Formula, Symmetry, Theory, Result
Pb5HgO6, C2/m, DFT-r2SCAN, unit cell volume (Z = 2) 425.7 Å³
Li2GaGe, Fm-3m, DFT-PBE, volume of the unit cell 248.2 Å³; number of atoms in the cell 16
BaVSb₂, #139, PET-OMat-S (machine-learned potential), unit-cell volume 474.8 Å³; number of formula units Z 4
BaInSnH, #156, PBE0+SOC, unit cell volume (Z = 1) 106.6 Å³
Li₂Sr₂Nb₃O₁₀, #139, r2SCAN+rVV10, volume of the unit cell (34 atoms) 409.7 Å³
HgZnSSe, P3m1, PET-OMat-S (machine-learned potential), unit cell volume 100.9 Å³; number of atoms in the cell 4; volume per atom 25.23 Å³
SrSn₃Te₄, #123, r2SCAN+rVV10, unit cell volume (8 atoms) 266.0 Å³; volume per atom 33.25 Å³
Bi₂Sb₂Te₅Se, #8, DFT-PBE, unit cell volume (20 atoms) 694.6 Å³
Sr₂NbWO₆, #83, PET-OMAD-S (machine-learned potential), volume of the conventional unit cell 127.5 Å³; number of atoms in the cell 10
Tm₂Cr₄Ru₁₃, #160, DFT-PBE, cell volume V (hexagonal axes) 859.6 Å³; number of formula units Z 3; volume per atom 15.08 Å³
Zr₂SSe₃, #164, rVV10, cell volume V 301.7 Å³; number of formula units Z 2
In₄ClI₃, #156, MACE-MPA-0+D3(BJ) (machine-learned potential), conventional cell volume 300.0 Å³; number of atoms in the cell 8
Ta2TiSi2C5, P3m1, PET-MAD-S 1.6 (machine-learned potential), volume of the unit cell 123.5 Å³; number of formula units Z 1
α-quartz germanium dioxide, -, DFT-HSE06, cell volume 126.8 Å³; number of formula units Z 3
Ru, Pm-3n, HSE12, volume of the unit cell 108.5 Å³; number of atoms in the cell 8
Mn₃Co₂NiSi₆, #65, DFT-PBEsol, unit-cell volume 305.4 Å³; number of formula units Z 2; volume per atom 12.73 Å³